DFT results

| Crystal | Symmetry | System | Method | Remark | Result |
|---|---|---|---|---|---|
| ordered Sc₀.₅Al₀.₅N | Pm | - | r²SCAN | - | a-axis length 5.812 Å; cell parameter along the b axis 3.321 Å; c lattice constant 10.15 Å |
| magnesium osmium oxide (MgOsO₄) | Cmmm | - | r²SCAN shifted to the HSE06 gap | - | calculated absorption onset relative to the band gap 0.00 eV; E_onset (direct absorption, α = 10/μm) 1.82 eV; direct-transition absorption coefficient α(589 nm) 9.8 per μm; η_max of an ideal 0.5 μm thick solar cell (direct transitions only) 28.1 % |
| Mn3Si2Te6 | P-31c | at 300 K | r²SCAN+rVV10 | - | median heat-carrier MFP 24 nm; thermal-conductivity-weighted median phonon group velocity 1.8 km s⁻¹; κ-weighted median phonon relaxation time 11 ps |
| Ti-Fe-Ru compound Ti₄FeRu₃ | Pmmm | - | r²SCAN | - | density of electronic states at ε_F 0.25 per eV per atom |
| rhombohedral AlF₃(101̄4)/tetragonal TiAl(101) interface | - | - | r²SCAN+rVV10 | this method missed its lab check | optical dielectric constant of the film along the surface normal 1.98 |
| lithium bismuth rhodium oxide (Li₄BiRhO₆) | C2 | - | r²SCAN | - | one-dimensional r.m.s. amplitude of vibration of lithium atoms at 0 K 0.095 Å; one-dimensional r.m.s. amplitude of vibration of bismuth atoms at 0 K 0.028 Å; one-dimensional r.m.s. amplitude of vibration of rhodium atoms at 0 K 0.031 Å; one-dimensional r.m.s. amplitude of vibration of oxygen atoms at 0 K 0.057 Å |
| Y-Ag-Au compound Y₂AgAu | P4/mmm | - | r²SCAN | - | colour parameter L* 70; CIE a* 6; b* value 19; C*_ab 20 |
| MgAs₂O₆ | P3̄1m | - | HSE06 | - | magnetization M 0.0 μB/atom |
| clinobarylite (BaBe₂Si₂O₇) | - | - | r²SCAN | - | single-crystal elastic constant C44 65.1 GPa; single-crystal elastic constant C55 71.0 GPa; single-crystal elastic constant C66 66.6 GPa |
| YSc₃(BO₃)₄ | P1̄ | - | r²SCAN | - | single-crystal elastic constant C44 87.7 GPa; single-crystal elastic constant C55 117 GPa; single-crystal elastic constant C66 55.5 GPa; single-crystal elastic constant C14 -8.2 GPa; single-crystal elastic constant C15 -2.8 GPa; single-crystal elastic constant C16 6.2 GPa |
| Ca-Mg-Zn-Al compound Ca₂MgZn₄Al₃ | P4̄m2 | - | r²SCAN | - | ρλ figure of merit along the worst transport axis 13.8 ×10⁻¹⁶ Ω m² |
| platinum tin sulfide (Pt₂SnS₆) | C2/m | - | r²SCAN+rVV10 | - | Pt–S nearest-neighbor distance 2.38 Å; Sn–S nearest-neighbor distance 2.56 Å |
| Mg-Cu-Au compound MgCuAu₂ | P4/mmm | - | r²SCAN | - | heat of formation -0.3 eV per atom |
| tin vanadium oxide (SnV₄O₁₂) | C2 | (001) facet, O termination above half a layer of V and O, from the bulk band edges | HSE06 | - | CBM depth below vacuum 5.6 eV |
| strontium palladium indium antimonide (Sr₂Pd₄InSb₃) | P4̄m2 | - | r²SCAN | - | density of electronic states at ε_F 0.52 per eV per atom |
| K4Cu3Ag | Pmm2 | - | PET-OMAD-S (machine-learned potential) | - | heat of formation 0.3 eV per atom |